First-principles data

orthorhombic IrGe(001) on t-ZrO$_2$(001) by r2SCAN+rVV10 (remark: this method failed a lab check: work of separation) → W$_{sep}$ 0.908 J m⁻²
anti-ThCr2Si2-type Gd$_2$BiO$_2$(103) on monoclinic CaGa$_4$O$_7$(100) by r2SCAN+rVV10 (remark: this method failed a lab check: work of separation) → W$_{sep}$ 1.83 J m⁻²
cubic CaO(100) on orthorhombic Ca$_2$SnO$_4$(101) by r2SCAN+rVV10 → W$_{sep}$ 0.923 J m⁻², minimum interfacial distance 2.22 angstrom, interface dipole potential step ΔV -0.387 eV
hexagonal YSi$_2$(10-11) on hexagonal AlN(11-20) by r2SCAN+rVV10 (remark: this method failed a lab check: work of separation) → W$_{sep}$ 1.46 J m⁻²
R-3m Ge4As2Te7(0001) on Fm-3m PbS(111) by r2SCAN+rVV10 → W$_{sep}$ 0.341 J m⁻², minimum interfacial distance 3.43 angstrom
hexagonal AlN(11-20) on cubic C(110) by r2SCAN+rVV10 → W$_{sep}$ 2.40 J m⁻², minimum interfacial distance 1.45 angstrom
Fm-3m NaCl(100) on P-62m CaP(10-10) by r2SCAN+rVV10 → W$_{sep}$ 0.600 J m⁻², minimum interfacial distance 2.78 angstrom, interface dipole potential step ΔV -0.903 eV
rhombohedral CaCN$_2$(01-12) on tetragonal Bi$_2$O$_2$Se(101) by r2SCAN+rVV10 → W$_{sep}$ 0.46 J m⁻², minimum interfacial distance 2.52 angstrom, interface dipole potential step ΔV 0.01 eV
hexagonal La$_{10}$Si$_8$O$_3$(10-10) on monoclinic MoO$_2$(10-1) by r2SCAN+rVV10 → W$_{sep}$ 2.45 J m⁻², minimum interfacial distance 1.75 angstrom, contact potential difference -1.85 eV
hexagonal Mg(10-10) on orthorhombic AlGaN$_2$(010) [wurtzite (10-10)] by r2SCAN+rVV10 (remark: this method failed a lab check: work of separation) → W$_{sep}$ 2.25 J m⁻²
TaN(10-11) (P-6m2) on monoclinic Pb$_2$O$_3$(100) by r2SCAN+rVV10 (remark: this method failed a lab check: work of separation) → W$_{sep}$ 4.18 J m⁻²
body-centered cubic Li(110) on α-SrTa$_2$O$_6$(101) by r2SCAN+rVV10 (remark: this method failed a lab check: work of separation) → W$_{sep}$ 1.31 J m⁻²